DFT results

r2SCAN run on Nb2Ta4Hf (space group Ama2, #40) finished: colour CIELAB (L*) = 83, colour CIELAB (a*) = 1, colour CIELAB (b*) = 4, colour CIELAB (C*) = 4
r2SCAN run on CuIrLaCa (space group Amm2, #38) finished: colour CIELAB (L*) = 76, colour CIELAB (a*) = -1, colour CIELAB (b*) = -1, colour CIELAB (C*) = 1
r2SCAN run on Sc2Ru5GaB2 (space group P4/mbm) finished: colour CIELAB (L*) = 69, colour CIELAB (a*) = 9, colour CIELAB (b*) = -3, colour CIELAB (C*) = 10
r2SCAN run on Al4Co3 (space group R-3m, #166) finished: colour CIELAB (L*) = 75, colour CIELAB (a*) = 3, colour CIELAB (b*) = 9, colour CIELAB (C*) = 10